Calculated properties

Crystal, Method, Interface energy [J/m²]
LaSe/AlN(0001), r²SCAN, 1.67
RhSn₂/InAlP₂(110), r²SCAN, 0.91
Hf₂Ga/diamond(110), r²SCAN, 2.87
TaRu on SiGe(001), r²SCAN, 0.31